Calculated properties

With r2SCAN+rVV10, we obtain for NaOH·2H2O [Pmm2] a DOS effective mass m_d* for holes of 4.98 m0, a splitting between the top two valence bands at the VBM of 0.35 eV and a minimum splitting between the top two valence bands near the VBM of 0.23 eV.
Calculations on NaTl2ScBr6 [Fm-3m] with r2SCAN yield a DOS effective mass m_d* for holes of 8.045 m0, a splitting between the top two valence bands at the VBM of 0.50 eV, an average effective mass m* of the heavier charge carrier relative to that of the lighter one of 1.93 and a larger of the average electron and hole effective masses of 3.08 m0.